Computed values

AM05 gives Y2ScInN4 (I4/mmm) a unit cell volume of 213.0 Å³ and a number of atoms in the cell of 16. PET-MAD-S 1.6 (machine-learned potential) predicts that TiTaVSi6 (P2) has a conventional cell volume of 121.6 Å³ and a number of atoms in the cell of 9. r2SCAN+U gives CrP2O6 (C2/c) a cell volume of 920.9 Å³, a number of formula units Z of 8 and a volume per atom of 12.79 Å³. PET-OMat-S (machine-learned potential) predicts that NaLiMoO4 (I-4) has a cell volume (Z = 2) of 232.5 Å³ and a volume per atom of 16.61 Å³. r2SCAN+U gives 2H-CuFeO2 (P63/mmc) a cell volume V (Z = 2) of 91.36 Å³. r²SCAN predicts that LaCoZn2 (R3m) has a cell volume (hexagonal axes, 12 atoms) of 238.2 Å³. r2SCANh+SOC gives BaSe3 (Pc) (remark: doubtful: it relaxed to a cell whose proportions differ from the given one's by over 8%) a unit cell volume (Z = 2) of 260.7 Å³ and a volume per atom of 32.59 Å³. TM gives YIrAl2 (Cmcm) a unit-cell volume of 297.3 Å³, a number of formula units Z of 4 and a volume per atom of 18.58 Å³. GGA-PBE gives YPt2 (Fd-3m) a volume of the unit cell (24 atoms) of 454.0 Å³ and a volume per atom of 18.92 Å³. non-SCC DFTB (tight binding) predicts that 24R-SiC has a unit cell volume (hexagonal axes, Z = 24) of 505.9 Å³. LDA predicts that ZrMoN2 (P-3m1) has a unit cell volume of 42.27 Å³ and a number of formula units Z of 1. rigid-ion Morse (force field) gives ZrSiO4 (C2) a conventional cell volume of 584.6 Å³ and a number of formula units Z of 4. SevenNet-0 (machine-learned potential) gives Sc3GaH12 (R-3m) a cell volume (hexagonal axes) of 726.2 Å³, a number of atoms in the cell of 48 and a volume per atom of 15.13 Å³. MACE-MPA-0 (machine-learned potential) predicts that BiInO3 (Cm) has a unit-cell volume (Z = 2) of 171.3 Å³ and a volume per atom of 17.13 Å³. r²SCAN gives BeHgS2 (Pmn2_1) a cell volume V (8 atoms) of 154.6 Å³. GGA-PBEsol predicts that TiO2 (P6_3/mmc) has a volume of the conventional unit cell of 290.4 Å³ and a number of formula units Z of 4. r2SCAN+rVV10 gives Cs4CuHgO4 (C2/c) a cell volume V of 1072 Å³ and a number of formula units Z of 4. r2SCAN+rVV10 gives NaPrTe2 (Fd-3m) a unit-cell volume of 2131 Å³, a number of atoms in the cell of 64 and a volume per atom of 33.30 Å³. r²SCAN predicts that LuIn3 (Pm-3m) has a unit cell volume of 94.97 Å³, a number of formula units Z of 1 and a volume per atom of 23.74 Å³. rev-vdW-DF2 gives InGa3Al4Se8 (P3m1) a unit cell volume of 409.1 Å³, a number of formula units Z of 1 and a volume per atom of 25.57 Å³. r2SCAN0 predicts that orthorhombic LaGaO3 has a unit-cell volume (Z = 4) of 231.8 Å³ and a volume per atom of 11.59 Å³. GFN1-xTB (tight binding) predicts that Pb4CdSe3Te2 (Cm) has a unit cell volume of 548.5 Å³ and a number of formula units Z of 2. CHGNet 0.3.0 (machine-learned potential) predicts that Mo4MnGaSe8 (F-43m) has a conventional cell volume (56 atoms) of 1147 Å³ and a volume per atom of 20.48 Å³. GGA-PBEsol predicts that Cu6AsPO8 (P23) has a unit cell volume of 174.7 Å³ and a number of atoms in the cell of 16. LDA gives Pb4Te3Se (Pm-3m) a volume of the unit cell of 246.7 Å³ and a number of atoms in the cell of 8. r2SCAN+rVV10 gives CrPo2 (Pnnm) a volume of the unit cell of 173.2 Å³ and a number of atoms in the cell of 6. rev-vdW-DF2 predicts that GeSb2Se4 (R-3m) has a cell volume (hexagonal axes, 21 atoms) of 514.9 Å³ and a volume per atom of 24.52 Å³. r²SCAN gives Ca6SSe3Te2 (C2/m) a unit-cell volume of 668.4 Å³ and a number of atoms in the cell of 24. PET-OMAD-S (machine-learned potential) predicts that ZrW (Fd-3m) has a unit cell volume of 285.7 Å³ and a number of formula units Z of 8. r²SCAN predicts that LaCu3O6 (P4_2/nmc) has a unit cell volume of 424.8 Å³ and a number of formula units Z of 4. PBE+U predicts that Sr2ScNiO5 (Ima2) has a cell volume V of 519.8 Å³ and a number of atoms in the cell of 36. r²SCAN predicts that Ba5SrZn4 (P4/mmm) has a volume of the conventional unit cell of 389.8 Å³ and a number of formula units Z of 1.